formula & space group & case & method & remark & result \\
\hline
orthorhombic bismuth metasilicate & Cmc21 & n-type conduction & r²SCAN + SOC & - & S (300 K, doping 1e+18 cm⁻³) -492 μV/K; S (300 K, doping 1e+19 cm⁻³) -295 μV/K; S (300 K, doping 1e+20 cm⁻³) -116 μV/K; S (300 K, doping 1e+21 cm⁻³) -18 μV/K \\
YLuPt2In4 & Amm2 & - & MACE-MPA-0 (machine-learned potential) & without LO-TO splitting & highest phonon wavenumber at q = 0 (without LO–TO splitting) 154 1/cm \\
InGaAs2 (001) covered by Er & - & - & r²SCAN with HSE06 band edges & this method failed a lab check: a barrier's change between two contacts on one III–V crystal; this method failed a lab check: a barrier's change between two nitrides or other such compounds on Si or Ge; 4f levels left out & electron Schottky barrier -0.410 eV; hole Schottky barrier 0.929 eV \\
cesium tetrafluorooxovanadate(V) & Pnma & - & r²SCAN & - & distance between the nearest vanadium and oxygen atoms 1.58 angstrom; distance between the nearest vanadium and fluorine atoms 1.79 angstrom; distance between the nearest cesium and fluorine atoms 3.01 angstrom \\
ZrFeNiSi2 & I-4m2 & - & r²SCAN & - & intensity reflection coefficient at 450 nm 43 %; intensity reflection coefficient at 550 nm 46 %; intensity reflection coefficient at 633 nm 48 %; intensity reflection coefficient at 650 nm 48 % \\
PdPt2Al2 & P4/mbm & - & r²SCAN & - & Pd 4d partial density of states at the Fermi level per eV per Pd atom 0.27; Pt 5d partial density of states at the Fermi level per eV per Pt atom 0.14; Al 3p partial density of states at the Fermi level per eV per Al atom 0.27 \\
FrCu3S2 & P-3m1 & - & vdW-DF2 & doubtful: it relaxed to a cell whose proportions differ from the given one's by over 8% & elastic Debye temperature θ_D 126.8 K \\
Si(S0.25Se0.75)2 & Ibam & random mixed crystal & r²SCAN+rVV10 & - & average silicon–sulfur nearest-neighbour (NN) separation 2.14 angstrom; average silicon–selenium nearest-neighbour (NN) separation 2.28 angstrom \\
(0 0 1)-oriented BaNd2PtO5 surface & P4/mbm & terminated by half a layer of O over Nd2O, from the bulk band edges & HSE06 & 4f levels left out & surface ionization energy 6.08 eV \\
Au12Zn3Cu & Im-3m & +1.2% (001) biaxial strain & r²SCAN & - & E(ε) − E(0) 1.509 meV/atom; mean in-plane stress σ_∥ (positive = tensile) 0.844 GPa \\
Gd4RuCd & F-43m & - & r²SCAN & - & J_s 2.19 T; spin polarisation at the Fermi level 14 % \\
ZrBi4 & I-42m & - & r²SCAN+rVV10 & - & 4d orbital population per Zr atom (occupied states) 3.1; normalized first moment of the occupied Zr 4d projected density of states about E_F -1.93 eV; 6s orbital population per Bi atom (occupied states) 1.8; normalized first moment of the occupied Bi 6s projected density of states about E_F -10.80 eV; 6p orbital population per Bi atom (occupied states) 3.2; normalized first moment of the occupied Bi 6p projected density of states about E_F -2.54 eV \\
Ta2GeC & R3m & - & r²SCAN & - & plasma frequency 4.63 eV; rms electron group velocity at E_F 7.16 ×10⁵ m/s; electrical resistivity times electron MFP 17.1 ×10⁻¹⁶ Ω m²; ω_p,min 4.35 eV; largest intraband plasma frequency 5.13 eV; ρλ product along the best axis 14.2 ×10⁻¹⁶ Ω m² \\
P42/mnm IrO2 (101) on I-42d MgGeAs2 (101) & - & - & r²SCAN+rVV10 with HSE06 band edges & this method failed a lab check: a barrier's change between two metals on one substrate & electron Schottky barrier 0.80 eV; hole Schottky barrier 0.71 eV \\
V3SiB4 & Pmmm & - & PBEsol & - & rigidity modulus 133 GPa; Young's modulus (Y) 343 GPa \\
Cu6OF11 & P1 & - & r²SCAN & - & energy above hull (E_hull) 38 meV/atom; E_coh per atom 3.68 eV/atom; density ρ 5.01 g/cm3 \\
C2/m CuAl (001) grown on F-43m CdS (110) & - & - & r²SCAN+rVV10 & this method failed a lab check: work of separation & work of separation W_sep 1.46 J/m² \\
NaLiCoBr4 & I-4 & - & r²SCAN+U+rVV10 & - & total magnetic moment per atom 0.43 Bohr magnetons per atom \\
NbW3 & Immm & - & r²SCAN & - & elastic stiffness constant C11 489 GPa; elastic stiffness constant C12 177 GPa; elastic stiffness constant C13 177 GPa; elastic stiffness constant C22 447 GPa; elastic stiffness constant C23 222 GPa; elastic stiffness constant C33 443 GPa \\
Ni3Rh2B2 & C2/m & - & r²SCAN & metallic, and in good metals electrons carry most of the heat & Pugh's ratio B/G 3.13; longitudinal speed of sound 6.14 km/s; transverse elastic wave velocity v_t 2.90 km/s; v_m 3.27 km/s; Debye temperature θ_D 451 K; minimum phonon thermal conductivity 1.4 W/m-K \\
Ca2RhRuO6 & P21/c & - & r²SCAN & - & VB effective density of states at room temperature 2.1e+20 cm⁻³; spacing between the uppermost valence band and the next one of like spin 0.00 eV; absolute energy difference between the majority- and minority-spin VBMs 0.01 eV \\
LaInS2 & R-3m & - & PBEsol & - & elastic constant C33 65.48 GPa; elastic constant C44 22.36 GPa; polycrystalline Poisson's ratio ν (Hill average) 0.296; longitudinal sound velocity v_l (polycrystalline) 3.861 km/s; isotropic aggregate V_S 2.077 km/s; elastic Debye temperature θ_D 228.3 K \\
Cu2InAlS4 & I-4 & temperature: 300 & HSE06 & - & highest principal lattice thermal conductivity at room temperature from the Peierls–Boltzmann equation with the HSE06 hybrid functional 6.03 W/m-K; κ_L,avg (300 K, isotopically pure, BTE, HSE06) 6.02 W/m-K; 4-phonon scattering normalised by total scattering for heat-transporting modes at room temperature (phonon Boltzmann equation, HSE06 hybrid DFT) 15.0 %; phonon MFP at 50% of cumulative κ_L at room temperature from the HSE06 Boltzmann transport equation 175.3 nm; HSE06 lattice thermal conductivity in the a direction at room temperature from the phonon BTE 5.98 W/m-K; κ_ph,b (300 K, HSE06 BTE) 5.98 W/m-K \\
Ca2Y2In3 & R-3m & - & r²SCAN & - & real part ε_1 of the complex permittivity for 633 nm light -2.5; Im(ε) at 633 nm 18 \\
Cs2KIrI6 & Fm-3m & - & r²SCAN+rVV10 & - & energy above hull (E_hull) 62 meV/atom; E_coh per atom 2.96 eV/atom; density ρ 4.98 g/cm3; formation energy with SOC -1.058 eV/atom \\
Zr2Rh3Zn2 & C2/m & - & r²SCAN & metallic, and in good metals electrons carry most of the heat & Pugh's ratio B/G 2.55; longitudinal speed of sound 5.00 km/s; transverse elastic wave velocity v_t 2.54 km/s; v_m 2.84 km/s; Debye temperature θ_D 334 K; minimum phonon thermal conductivity 0.87 W/m-K \\
C14H11ErN2O11 & P-1 & - & r²SCAN+rVV10 & - & electron DOS effective mass 5.3 mₑ; electron effective density of states (Nc) at room temperature 3.1e+20 cm⁻³; energy difference between the first and second conduction bands 0.15 eV; hole effective mass m_p* 44 mₑ; hole DOS mass m_dh 16 mₑ; VB effective density of states at room temperature 1.6e+21 cm⁻³ \\
Sr3Zn2Sn4 & C2/m & - & r²SCAN & - & calculated E_gap with SO coupling 0.00 eV \\
Ba2InF7 & P212121 & - & r²SCAN & - & calculated min. direct gap 6.06 eV \\
CoGeTe & Pbca & - & r²SCAN & - & 3d orbital population per Co atom (occupied states) 8.0; centre of gravity of the occupied Co 3d states with respect to the top of the valence band -1.58 eV; 4s orbital population per Ge atom (occupied states) 1.6; centre of gravity of the occupied Ge 4s states with respect to the top of the valence band -8.13 eV; 4p orbital population per Ge atom (occupied states) 2.6; centre of gravity of the occupied Ge 4p states with respect to the top of the valence band -3.28 eV \\
stannite Cu2ZnSiTe4 & I-42m & holes & HSE06 + SOC & - & maximum power factor divided by relaxation time at 600 K with a Seebeck coefficient magnitude of at least 100 μV/K 16 ×10¹⁰ W/(m K² s); maximum power factor divided by relaxation time at 900 K with a Seebeck coefficient magnitude of at least 100 μV/K 36 ×10¹⁰ W/(m K² s) \\
Cs2AgAuTiS4 & C222 & - & r²SCAN & - & calculated band-gap energy 1.57 eV \\